Calculated properties

Calculations on Zn$_{2}$FeTeO$_{6}$ (space group P1, triclinic) with r²SCAN+U yield a conduction-band effective mass of 0.30 m₀. With r²SCAN+U, we obtain for TiAsO$_{4}$ (space group Cm, monoclinic) a conduction-band effective mass of 5.50 m₀. With r2SCAN, we obtain for Li$_{3}$Ag$_{3}$CuF$_{8}$ (space group C2/m, monoclinic) a conduction-band effective mass of 20.00 m₀. Calculations on RbTiVS$_{4}$ (space group Cm, monoclinic) with r2SCAN yield a conduction-band effective mass of 1.00 m₀. With r²SCAN+rVV10, we obtain for W$_{2}$MoTe$_{2}$Se$_{4}$ (space group P3m1, trigonal) a conduction-band effective mass of 0.74 m₀. Calculations on RbMgInBr$_{6}$ (space group P312, trigonal) with HSE06 yield a conduction-band effective mass of 0.59 m₀. With GLLB-SC, we obtain for Na$_{2}$AgTlF$_{6}$ (space group R3, rhombohedral) a conduction-band effective mass of 0.74 m₀. With r²SCAN+U, we obtain for WMnSr2O6 (space group C2/m, #12) a conduction-band effective mass of 2.40 m₀. Calculations on alpha-PbO2-type germanium dioxide with r2SCAN yield a conduction-band effective mass of 0.25 m₀. With r2SCAN, we obtain for BiNb$_{3}$O$_{9}$ (space group P2$_{1}$/m, monoclinic) a conduction-band effective mass of 1.30 m₀. Calculations on C$_{15}$H$_{14}$Br$_{2}$O$_{4}$ (space group P-1, triclinic) with r²SCAN+rVV10 yield a conduction-band effective mass of 17.00 m₀. Calculations on PtN2 (space group Pa-3) (-1.6% biaxial strain in the (001) plane) with WC (remark: doubtful) yield a conduction-band effective mass of 0.56 m₀.